We ran DFT-r2SCAN on tetragonal ordered LaAu2Sn0.5Ge1.5 [P-4m2] and found that its avg. Bader vol. (La) is 22.8 Å3, its avg. Bader vol. (Au) is 24.1 Å3, its avg. Bader vol. (Sn) is 21.7 Å3 and its avg. Bader vol. (Ge) is 18.4 Å3. We ran r²SCAN with HSE06 band edges on the O_F defect in tetragonal CuBaSF [P4/nmm] (at the chemical potential limit most favorable to the defect) and found that its formation energy with the Fermi level at midgap is 0.37 eV. When cubic GaZnRhCr [F-43m] is calculated with DFT-r2SCAN, the m(Cr) is 3.21 μB and the m(Ga) is -0.06 μB. We ran DFT-HSE06 on rhombohedral TaLaCa2O6 [R-3] (remark: without LO-TO splitting) and found that its highest-frequency Γ mode without LO–TO splitting is 775 1/cm. We ran DFT-HSE06 on rhombohedral AlLi3H6 [R-3] and found that its net spin moment is 0.00 μB/atom. We ran DFT-r2SCAN on tetragonal GaMg2LaGe [I4mm] and found that its electron occupation of the 4p subshell per gallium atom is 2.9, its mean energy of the filled gallium 4p states measured from the Fermi level is -2.22 eV, its electron occupation of the 4s subshell per germanium atom is 1.5, its mean energy of the filled germanium 4s states measured from the Fermi level is -8.80 eV, its electron occupation of the 4p subshell per germanium atom is 3.5 and its mean energy of the filled germanium 4p states measured from the Fermi level is -2.64 eV. We ran DD-RSH-CAM on the Se_Zn defect in rhombohedral ordered Cd0.5Zn0.5Se [R3m] and found that its trap level Et − Ev (-/2-) is 1.86 eV and its trap depth Ec − Et (-/2-) is 0.39 eV. We ran DFT-HSE06 on monoclinic HfIn2SiO7 [Cm] and found that its minimum distance from In to its nearest neighbors is 2.041 angstrom and its largest In–ligand distance in the first coordination shell is 2.486 angstrom. When orthorhombic YbSmS3 [Cmcm] is calculated with DFT-r2SCAN, the absolute local spin moment on Yb with SOC included and the 4f moments of Sm omitted is 0.62 μB. We ran DFT-r2SCAN on La3Ir3Si7 [Amm2] and found that its 400–700 nm absorption cross section per volume of a sphere in water in the small-particle limit is 17 μm²/μm³ and its 700–1350 nm absorption cross section per volume of a sphere in water in the small-particle limit is 5.2 μm²/μm³. We ran r²SCAN shifted to the HSE06 gap on monoclinic Ba2O2F2 [C2/m] and found that its refractive index at 36° from [001] at a wavelength of 589 nm is 1.65, its n (E ∥ b, λ = 589 nm) is 1.66 and its real part of the refractive index at 589 nm with the electric field 30° off the a axis is 1.73. When a TaC contact on Ge (110) is calculated with r²SCAN with HSE06 band edges (remark: this method failed its lab check), the barrier height ΦBn is 0.53 eV and the barrier height ΦBp is 0.13 eV. When S on O's site in Ag6Mo10O33 [P-1] (site 2i at 0.04 0.62 0.63, in equilibrium with the phases into which the crystal would decompose) is calculated with r²SCAN with HSE06 band edges (remark: further charges may be stable), the formation energy with the Fermi level at midgap is 4.15 eV. We ran r²SCAN shifted to the HSE06 gap on Li4Sc3SbS8 [R-3m] and found that its calculated energy difference ΔE (absorption onset minus band gap) is 0.98 eV, its direct absorption edge (α = 10 μm⁻¹) is 2.89 eV, its direct absorption coefficient at 589 nm is 0.00 per μm and its ideal solar cell efficiency for a 0.5 μm thick absorber with direct absorption only is 6.3 %. When monoclinic Ag2Na4Rb2SO3 [Pm] is calculated with PBE0+SOC, the calculated Eg is 3.44 eV. When rhombohedral Ti3TeS8 [R-3m] is calculated with r²SCAN+rVV10, the C11 is 145 GPa, the C12 is 28.9 GPa, the C13 is 9.8 GPa, the C33 is 34.2 GPa, the C44 is 5.5 GPa and the C14 is 1.3 GPa.